First-principles data

[r²SCAN] rhombohedral GeSi2Sn [R3m]: cell volume (hexagonal axes) = 290.8 Å³, number of formula units Z = 3
[r²SCAN] monoclinic Ga2La3Pd4 [C2/m]: cell volume (18 atoms) = 400.3 Å³, volume per atom = 22.24 Å³
[vdW-DF2] HgPbTe2 [P4/mmm]: cell volume (4 atoms) = 148.1 Å³
[r²SCAN] trigonal H7N2Sc6 [P-31m]: cell volume = 149.7 Å³, number of atoms in the cell = 15
[GGA-PBEsol] tetragonal Na6S2Se [I4/mmm]: cell volume = 430.1 Å³, number of formula units Z = 2, volume per atom = 23.90 Å³
[r²SCAN] tetragonal Ga4Ir3Ru [I4/mmm]: cell volume (16 atoms) = 219.0 Å³, volume per atom = 13.69 Å³
[PBE+D3(BJ)] rhombohedral arsenic(III) iodide [R-3]: cell volume (hexagonal axes) = 867.9 Å³, number of formula units Z = 6
[TM] hexagonal magnesium silicide [P-62m]: cell volume (Z = 3) = 170.4 Å³
[SCAN+rVV10] 1T-PtSe2 [P-3m1]: cell volume (3 atoms) = 64.13 Å³
[r²SCAN] cubic CoGa2Li [Fm-3m]: cell volume (16 atoms) = 195.8 Å³
[PET-OMat-S (machine-learned potential)] triclinic Br2Cl4InLiNa2 [P1]: cell volume = 278.5 Å³, number of formula units Z = 1
[PW91] orthorhombic AsGa3P2 [Imm2]: cell volume = 266.1 Å³, number of atoms in the cell = 12
[GGA-PBEsol] orthorhombic BaO6SrZr2 [Pmm2]: cell volume = 143.7 Å³, number of formula units Z = 1
[r²SCAN0] indium(III) nitride: cell volume = 60.92 Å³, number of atoms in the cell = 4
[r²SCAN] Hf2Ta2O9 [P21/c]: cell volume = 535.1 Å³, number of atoms in the cell = 52, volume per atom = 10.29 Å³
[r²SCAN] weberite CuF7GaNa2: cell volume (Z = 8) = 1077 Å³
[r²SCAN+U] rhombohedral CoFeNa2O4 [R-3m]: cell volume (hexagonal axes) = 251.8 Å³, number of formula units Z = 3, volume per atom = 10.49 Å³
[PET-OMat-S (machine-learned potential)] Pt3Rh3Al2 [Pmmm]: cell volume (8 atoms) = 116.0 Å³
[r²SCAN] Ca2Po5Te [P4/mmm]: cell volume = 289.6 Å³, number of atoms in the cell = 8, volume per atom = 36.20 Å³
[MACE-MPA-0 (machine-learned potential)] InAlN2 [P3m1]: cell volume = 52.61 Å³, number of formula units Z = 1
[r²SCAN] hexagonal InPbSb [P6_3mc]: cell volume = 191.0 Å³, number of formula units Z = 2
[r²SCAN] orthorhombic AlAsSe2Zn2 [Imm2]: cell volume = 273.5 Å³, number of formula units Z = 2, volume per atom = 22.79 Å³
[PET-OMAD-S (machine-learned potential)] tetragonal Pd2Ti [I4/mmm]: cell volume = 89.40 Å³, number of atoms in the cell = 6
[r²SCAN+rVV10] monoclinic BiMoS3 [P2_1]: cell volume (20 atoms) = 431.2 Å³